Calculated properties

DFT-HSE06 gives a (110)-oriented Cu₃AsS₄ surface (Pmn2₁, no. 31) (top layer CuS, then CuS and CuS, from the bulk band edges) a surface electron affinity of 4.5 eV.